* scandium nickel germanide (ScNi$_{15}$Ge$_4$) in #123: r²SCAN distance to the convex hull 20 meV atom⁻¹, cohesive energy (E$_{coh}$) 4.73 eV per atom, density of states at the Fermi energy 0.60 per eV per atom, bare Sommerfeld coefficient 28.2 mJ/(mol K²), mass density 8.94 g/cm³
* Nb-Ru-Au compound Nb$_2$RuAu in #123: r²SCAN distance to the convex hull 69 meV atom⁻¹, cohesive energy (E$_{coh}$) 5.82 eV per atom, density of states at the Fermi energy 0.91 per eV per atom, bare Sommerfeld coefficient 8.56 mJ/(mol K²), mass density 12.07 g/cm³, formation enthalpy with spin-orbit coupling -0.193 eV per atom
* SrNi3Pd4O12 in Im-3: r2SCAN+U distance to the convex hull 96 meV atom⁻¹, density of states at the Fermi energy 0.29 per eV per atom, bare Sommerfeld coefficient 13.6 mJ/(mol K²), mass density 6.88 g/cm³
* Sr$_6$PS$_4$ in #63: r2SCAN+rVV10 distance to the convex hull 52 meV atom⁻¹, cohesive energy (E$_{coh}$) 4.56 eV per atom, density of states at the Fermi energy 0.03 per eV per atom, bare Sommerfeld coefficient 0.7 mJ/(mol K²), mass density 3.57 g/cm³
* La-Co-Pd compound La$_4$CoPd in #15: r²SCAN distance to the convex hull 51 meV atom⁻¹, cohesive energy (E$_{coh}$) 4.36 eV per atom, density of states at the Fermi energy 0.88 per eV per atom, bare Sommerfeld coefficient 12.36 mJ/(mol K²), mass density 6.97 g/cm³
* YZr2Ru in Immm: r²SCAN distance to the convex hull 75 meV atom⁻¹, cohesive energy (E$_{coh}$) 5.73 eV per atom, density of states at the Fermi energy 0.64 per eV per atom, bare Sommerfeld coefficient 6.08 mJ/(mol K²), mass density 6.99 g/cm³
* strontium gold antimonide (SrAuSb) in #194: r2SCAN+rVV10 distance to the convex hull 0.0 meV atom⁻¹, cohesive energy (E$_{coh}$) 3.85 eV per atom, density of states at the Fermi energy 0.03 per eV per atom, bare Sommerfeld coefficient 0.21 mJ/(mol K²), mass density 8.13 g/cm³, formation enthalpy with spin-orbit coupling -1.005 eV per atom
* Fe6Si in R-3m: r²SCAN distance to the convex hull 3 meV atom⁻¹, cohesive energy (E$_{coh}$) 4.80 eV per atom, density of states at the Fermi energy 0.64 per eV per atom, bare Sommerfeld coefficient 10.64 mJ/(mol K²), mass density 7.50 g/cm³
* Fe$_5$B$_2$As in #140: r²SCAN distance to the convex hull 52 meV atom⁻¹, cohesive energy (E$_{coh}$) 4.98 eV per atom, density of states at the Fermi energy 0.43 per eV per atom, bare Sommerfeld coefficient 8.00 mJ/(mol K²), mass density 7.55 g/cm³
* Zr-Nb-Zn compound Zr$_6$NbZn in #69: r²SCAN distance to the convex hull 124 meV atom⁻¹, cohesive energy (E$_{coh}$) 5.21 eV per atom, density of states at the Fermi energy 1.07 per eV per atom, bare Sommerfeld coefficient 20.08 mJ/(mol K²), mass density 6.88 g/cm³
* Tb5Au2Sb in I4/mcm: r²SCAN (remark: 4f levels left out) distance to the convex hull 12 meV atom⁻¹, density of states at the Fermi energy 0.78 per eV per atom, bare Sommerfeld coefficient 14.64 mJ/(mol K²), mass density 10.24 g/cm³, formation enthalpy with spin-orbit coupling -0.890 eV per atom
* Na3MnPu2Se6 in C2/m: r2SCAN+rVV10 distance to the convex hull 10 meV atom⁻¹, cohesive energy (E$_{coh}$) 4.04 eV per atom, density of states at the Fermi energy 0.29 per eV per atom, bare Sommerfeld coefficient 8.2 mJ/(mol K²), mass density 6.09 g/cm³, formation enthalpy with spin-orbit coupling -1.504 eV per atom